{"compound": "IrI₄", "space_group": "No. 12", "method": "r2SCAN+rVV10", "E above hull [meV per atom]": 55, "cohesion energy [eV atom⁻¹]": 2.79, "volumetric mass density [g/cc]": 5.31, "E_form (SOC) [eV atom⁻¹]": -0.080}